Within r2SCAN+rVV10, amorphous 59.5ZrO2–19.6Al2O3–13.9HfO2–7Y2O3 (mol%) (remark: a learned potential made the glass; this method failed its lab check; its conductivities tend to be low) is found to have a 600 K thermal conductivity by the Allen-Feldman (AF) method of 1.16 W/(m K). RbNdP4O12 (C2/c) was studied in r²SCAN, where its ε(0) equals 7.0.